We ran r2SCAN+rVV10 with HSE06 band edges on I4mm BaSrTi2O6(110) [perovskite (100)] on R-3m Cs2O(10-14) and found that its Ev(BaSrTi2O6) - Ev(Cs2O) is -1.11 eV and its Ec(BaSrTi2O6) - Ec(Cs2O) is -0.07 eV. When R-3m Sr3P2O8(0001) on Fm-3m Rb2O(111) is calculated with r2SCAN+rVV10 with HSE06 band edges, the Ev(Sr3P2O8) - Ev(Rb2O) is -1.46 eV and the Ec(Sr3P2O8) - Ec(Rb2O) is 3.33 eV. When tetragonal AgGaS2(101) grown on cubic RuSe2(100) is calculated with r2SCAN+rVV10 with HSE06 band edges, the Ev(AgGaS2) - Ev(RuSe2) is 0.08 eV and the Ec(AgGaS2) - Ec(RuSe2) is 1.13 eV. We ran r2SCAN+rVV10 with HSE06 band edges on I4mm BaSrTi2O6(110) [perovskite (100)] on R-3m NaTmS2(10-14) (remark: 4f levels left out) and found that its Ev(BaSrTi2O6) - Ev(NaTmS2) is -2.01 eV and its Ec(BaSrTi2O6) - Ec(NaTmS2) is -1.87 eV. We ran r2SCAN+rVV10 with HSE06 band edges on cubic CdSe(100) grown on orthorhombic BaTiO3(100) and found that its Ev(CdSe) - Ev(BaTiO3) is 2.34 eV and its Ec(CdSe) - Ec(BaTiO3) is 0.22 eV. We ran r2SCAN+rVV10 with HSE06 band edges on cubic GaAs(110) grown on orthorhombic PdSe2(001) and found that its Ev(GaAs) - Ev(PdSe2) is 0.12 eV. We ran r2SCAN+rVV10 with HSE06 band edges on I4/mmm Nd2O2Te(103) on I4/mmm Sm2O2Te(103) (remark: 4f levels left out) and found that its Ev(Nd2O2Te) - Ev(Sm2O2Te) is -0.0142 eV and its Ec(Nd2O2Te) - Ec(Sm2O2Te) is 0.133 eV. When TiO2(101) (P42/mnm) grown on rhombohedral CdCN2(01-12), coincidence cell 2 is calculated with r2SCAN+rVV10 with HSE06 band edges, the Ev(TiO2) - Ev(CdCN2) is -0.858 eV and the Ec(TiO2) - Ec(CdCN2) is -1.08 eV.